We ran MACE-MPA-0 (machine-learned potential) on NaCl-type MgTe and found that its volume of the conventional unit cell is 214.7 Å³ and its number of atoms in the cell is 8. We ran PET-OMAD-S (machine-learned potential) on SnTe (R3m) and found that its volume of the conventional unit cell (hexagonal axes) is 185.8 Å³ and its number of formula units Z is 3. When Al$_4$In$_2$PAs$_5$ (Pm) is calculated with DFT (PBEsol), the volume of the conventional unit cell (12 atoms) is 289.1 Å³. When Cu$_2$Pd$_5$ (C2/m) is calculated with EAM (force field), the volume of the conventional unit cell is 196.5 Å³ and the number of formula units Z is 2. When Be$_2$HgZn$_3$Te$_6$ (P3m1) is calculated with r2SCAN meta-GGA, the volume of the conventional unit cell is 332.1 Å³ and the number of formula units Z is 1. When Li$_2$La$_2$Co$_{15}$ (R-3m) is calculated with r2SCAN meta-GGA, the volume of the conventional unit cell (hexagonal axes, Z = 3) is 764.9 Å³. When SiGeC3 (Cm) is calculated with GFN1-xTB (tight binding), the volume of the conventional unit cell is 215.1 Å³ and the number of atoms in the cell is 20. We ran DFT (PBEsol) on Cu2HgSiSeTe3 (Cm) and found that its volume of the conventional unit cell (16 atoms) is 414.9 Å³ and its volume per atom is 25.93 Å³. We ran r2SCAN+rVV10 on Rb$_3$BiSe$_3$ (P2$_1$3) and found that its volume of the conventional unit cell is 1024 Å³ and its number of formula units Z is 4. When Cs$_2$TaOCl$_5$ (I4mm) is calculated with DFT-LDA, the volume of the conventional unit cell is 468.1 Å³, the number of atoms in the cell is 18 and the volume per atom is 26.00 Å³. When FrYV$_2$O$_7$ (R3m) is calculated with r2SCAN meta-GGA, the volume of the conventional unit cell (hexagonal axes) is 662.6 Å³ and the number of formula units Z is 3. When GeSi$_2$O$_6$ (C2) is calculated with PET-OMat-S (machine-learned potential), the volume of the conventional unit cell is 245.6 Å³ and the number of atoms in the cell is 18. We ran r2SCAN meta-GGA on Sr$_2$PtAgSn$_2$ (Pmc2$_1$) and found that its volume of the conventional unit cell is 308.5 Å³ and its number of atoms in the cell is 12. We ran PET-OMat-S (machine-learned potential) on FePd (R-3m) and found that its volume of the conventional unit cell (hexagonal axes, Z = 3) is 83.29 Å³. We ran r2SCAN meta-GGA on Y$_6$GaSi$_2$ (Immm) and found that its volume of the conventional unit cell (36 atoms) is 928.8 Å³. We ran PET-OMat-S (machine-learned potential) on Ti2VSi2 (P4/mbm) and found that its volume of the conventional unit cell (Z = 2) is 146.3 Å³.